Simulation summary

* Ag2Ta (P6_422): PET-MAD-S 1.6 (machine-learned potential) wavenumber of the lowest-lying optical phonon at the Brillouin zone centre (negative if imaginary) -75.24 cm-1
* Sc2RhPd (Fm-3m): GGA-PBEsol wavenumber of the lowest-lying optical phonon at the Brillouin zone centre (negative if imaginary) 110.9 cm-1, electron-phonon coupling constant λ 0.215, 300 K electron mean free path 13.76 nm